Calculated properties

ZnYAsO (space group P4/nmm, tetragonal), Li-on-Zn substitution; r2SCAN with HSE06 band edges; acceptor level (−1/0) above Ev: 0.01 eV; acceptor level (−1/0) below Ec: 1.79 eV
CsLiSO4 (space group Pnma), N on O's site, site 4c at 0.27 0.25 0.73; r2SCAN with HSE06 band edges (remark: The perfect crystal gains by a distortion that a defect or a carrier set off in another calculation, so it is probably unstable at 0 K, and these numbers are for the undistorted form); donor level (0/+1) above Ev: 1.33 eV; donor level (0/+1) below Ec: 5.80 eV; acceptor level (−1/0) above Ev: 3.30 eV; acceptor level (−1/0) below Ec: 3.83 eV
Hg2Ge2AsP3 (space group C2, monoclinic), interstitial H; HSE06; donor level (0/+1) above Ev: 0.49 eV; donor level (0/+1) below Ec: 0.00 eV
TiZnF6 (space group R-3, rhombohedral), Al-on-Ti substitution; r2SCAN with HSE06 band edges (remark: further charges may be stable); acceptor level (−1/0) above Ev: 2.31 eV; acceptor level (−1/0) below Ec: 4.23 eV